Simulation summary

Within r²SCAN shifted to the HSE06 gap + spin-orbit coupling, K2(N3)I (space group P4/mbm) is found to have an index of refraction at 589 nm for light polarized perpendicular to the c-axis of 1.89 and a refractive index along the c axis at 589 nm of 1.65.
Within r²SCAN shifted to the HSE06 gap, bismuth magnesium titanate (space group #99) is found to have an index of refraction at 589 nm for light polarized perpendicular to the c-axis of 2.52 and a refractive index along the c axis at 589 nm of 2.32.
Within r²SCAN shifted to the HSE06 gap, MgCuAs2O7 (space group #14) is found to have a refractive index at 589 nm at 46° to the c axis of 1.69, a RI at 589 nm (vibration direction 23° from a) of 1.80 and a refractive index at 589 nm for light polarized along b of 1.80.
Sn3SbF9 (space group #57) was studied in r²SCAN shifted to the HSE06 gap, where its real part of the refractive index for E ∥ a at 589 nm equals 1.78, its refractive index at 589 nm for light polarized along b equals 1.82 and its refractive index along the c axis at 589 nm equals 1.87.